r2SCAN+rVV10 gives the B1 P2 Rb3(001) surface (#15) (Rb termination above P) an empty surface state depth below E$_{C}$ of 0.49 eV and a direction-averaged surface stress (tensile positive) of 0.2 N/m.
r2SCAN+rVV10 gives the Ba1 Mg2 Sb2(0001) surface (#164) (a half-occupied layer of Ba termination above Sb) (remark: The ionisation energy lies outside the usual range, so it may be wrong) an empty surface state depth below E$_{C}$ of 0.38 eV and a direction-averaged surface stress (tensile positive) of -0.1 N/m.
r2SCAN+rVV10 predicts that the Au3 F8(10-1) surface (#14) (F termination above AuF$_{2}$) has an empty surface state depth below E$_{C}$ of 0.62 eV and a direction-averaged surface stress (tensile positive) of 0.4 N/m.
r²SCAN gives the (010) surface of Ca4GeN4 (P-1) (ending in Ca over Ca and N) (remark: The ionisation energy lies outside the usual range, so it may be wrong) an empty surface state depth below E$_{C}$ of 1.42 eV and a direction-averaged surface stress (tensile positive) of 0.2 N/m.
r²SCAN gives the Cu6 La4 Mn1 S10(1-13) surface (#2) (2 S termination above La) an empty surface state depth below E$_{C}$ of 0.34 eV and a direction-averaged surface stress (tensile positive) of 0.2 N/m.
r²SCAN predicts that the Cu1 O10 P2 Ti2(10-2) surface (#14) (O termination above O and Ti) has an empty surface state depth below E$_{C}$ of 0.41 eV and a direction-averaged surface stress (tensile positive) of 4.3 N/m.
r²SCAN predicts that the (11-20) surface of Al4SiC4 (P63mc) (ending in Al4SiC4 over Al4SiC4) has an empty surface state depth below E$_{C}$ of 0.19 eV and a direction-averaged surface stress (tensile positive) of 1.2 N/m.
r²SCAN predicts that the In1 N4 Ta1 Zn2(120) surface (#31) (ZnN termination above In, N and ZnN) has an empty surface state depth below E$_{C}$ of 0.11 eV and a direction-averaged surface stress (tensile positive) of -0.9 N/m.
r²SCAN predicts that the (10-2) surface of stoiberite (Cu$_{5}$V$_{2}$O$_{10}$) (Cu termination above O) has an empty surface state depth below E$_{C}$ of 0.47 eV and a direction-averaged surface stress (tensile positive) of -0.5 N/m.